DFT results

crystal  symmetry  system  method  thermoelectric power from AMSET for 10¹⁹ electrons/cm³ at 900 K [μV/K]  peak n-type thermoelectric power factor S²σ at 900 K from AMSET [μW/(cm K²)]  n-type PF_max at 900 K (AMSET, best axis) [μW/(cm K²)]  AMSET n-type PF_best/PF_worst at 900 K and the optimal doping for the best axis  peak n-type ZT at 900 K with an assumed lattice thermal conductivity
KInSiTe4  I222  temperature: 900, bands: hse06, carriers: electrons, doping: 19  AMSET without the carriers' screening of phonons (r2SCAN's bands fitted to HSE06's, with spin-orbit coupling)  -324  4.2  4.7  1.2  0.31